formula & symmetry & theory & result \\
\hline
In4NP3 & Amm2, No. 38 & DFT-PBEsol & unit cell volume (Z = 2) 362.6 Å³ \\
Ti2CCd & P63/mmc & DFT-PBE & unit cell volume (Z = 2) 121.3 Å³; volume per atom 15.16 Å³ \\
bcc iron & - & DFT (r2SCAN) & unit cell volume (2 atoms) 23.49 Å³; volume per atom 11.75 Å³ \\
GaAl2B2As5 & R3m, No. 160 & DFT-PBEsol & unit-cell volume (hexagonal axes) 569.0 Å³; number of formula units Z 3; volume per atom 18.97 Å³ \\
ScNiB4 & Cmmm & DFT (r2SCAN) & unit cell volume (Z = 4) 209.3 Å³ \\
NaAgLiSb & P6_3mc, No. 186 & DFT-PBEsol & cell volume 170.5 Å³; number of atoms in the cell 8; volume per atom 21.31 Å³ \\
CuNi4O8 & C2/m & r2SCAN+U & volume of the unit cell 270.1 Å³; number of formula units Z 2 \\
CsAg & P4_2/nnm, No. 134 & DFT-PBE & volume of the conventional unit cell 1014 Å³; number of atoms in the cell 16 \\
Ag3Co3Al & R3m & DFT-PBEsol & cell volume (hexagonal axes, Z = 3) 285.0 Å³; volume per atom 13.57 Å³ \\
NaLi6IrO6 & C2/m, No. 12 & DFT (r2SCAN) & unit cell volume 257.9 Å³; number of atoms in the cell 28 \\
CaPdAg4 & F-43m, No. 216 & HISS & conventional cell volume (24 atoms) 475.1 Å³ \\
Nb2AsP & Cm & DFT-PBE & cell volume 403.8 Å³; number of formula units Z 6 \\
Li4Zn4As3P & P-43m, No. 215 & DFT (LDA) & unit cell volume 191.5 Å³; number of formula units Z 1 \\
MoMn7As4 & P4mm, No. 99 & DFT (r2SCAN) & conventional cell volume 181.4 Å³; number of formula units Z 1; volume per atom 15.12 Å³ \\
MgPd5 & Cmmm, No. 65 & EAM (force field) & volume of the unit cell (12 atoms) 187.0 Å³ \\
RbFe4S5 & C2/m, No. 12 & DFT (r2SCAN) & unit cell volume 1017 Å³; number of atoms in the cell 40 \\
Ba3ZrF10 & Cmcm & DFT (r2SCAN) & volume of the unit cell 891.0 Å³; number of atoms in the cell 56 \\
TiPt2Zn & Fm-3m, No. 225 & DFT (r2SCAN) & unit cell volume (Z = 4) 239.2 Å³ \\
GaAlB2P4 & Amm2, No. 38 & optB86b-vdW & unit-cell volume 253.5 Å³; number of atoms in the cell 16 \\
Fr2SeS2 & Cmc2_1, No. 36 & PET-MAD-S 1.6+D3(BJ) (machine-learned potential) & volume of the conventional unit cell 730.8 Å³; number of formula units Z 4 \\
ZrPtSe4 & P-3m1, No. 164 & DFT (LDA) & unit cell volume 128.4 Å³; number of atoms in the cell 6; volume per atom 21.40 Å³ \\
Hf2TaTiN2 & Amm2, No. 38 & DFT (r2SCAN) & unit cell volume (Z = 2) 168.9 Å³; volume per atom 14.08 Å³ \\
Pd8InB & R-3, No. 148 & DFT (r2SCAN) & volume of the conventional unit cell (hexagonal axes, Z = 3) 441.0 Å³; volume per atom 14.70 Å³ \\
CuTePSe & R3m, No. 160 & DFT-PBEsol & unit cell volume (hexagonal axes) 283.5 Å³; number of atoms in the cell 12 \\
Ti3Ni & Pm-3m, No. 221 & PET-OMat-S (machine-learned potential) & conventional cell volume 61.52 Å³; number of formula units Z 1 \\
B1 aluminum nitride & - & r2SCAN+rVV10 & unit cell volume (8 atoms) 65.45 Å³ \\
TlAuI2 & I4/mcm, No. 140 & r2SCAN+rVV10 & unit cell volume 580.5 Å³; number of atoms in the cell 16; volume per atom 36.28 Å³ \\
BaCdZn2 & R3m, No. 160 & r2SCAN+SOC & conventional cell volume (hexagonal axes, Z = 3) 322.4 Å³ \\
AcSbBr6 & C2/m & r2SCAN+rVV10 & unit cell volume 581.9 Å³; number of atoms in the cell 16; volume per atom 36.37 Å³ \\
Cd2Zn3S3Te2 & R3m, No. 160 & PET-OMat-S (machine-learned potential) & cell volume V (hexagonal axes) 786.0 Å³; number of formula units Z 3; volume per atom 26.20 Å³ \\
Co3Ga2 & P4/mmm, No. 123 & DFT (r2SCAN) & unit cell volume (10 atoms) 116.0 Å³ \\
chromium(III) selenide (Cr2Se3) & R-3c, No. 167 & DFT (r2SCAN) & volume of the unit cell (hexagonal axes) 601.2 Å³; number of atoms in the cell 30; volume per atom 20.04 Å³ \\